| formula | space group | case | theory | mean atomic volume [A^3/atom] |
|---|---|---|---|---|
| CuLiMgSiSTe$_{3}$ | #1 | - | DFT (LDA) | 25.0 |
| BaSiBi | #1 | - | DFT-r2SCAN | 37.8 |
| Zn$_{9}$PdMn$_{2}$ | #12 | - | DFT-r2SCAN | 14.1 |
| GaSbTe$_{3}$ | #12 | nonmagnetic calculation | r²SCAN+rVV10 | 33.9 |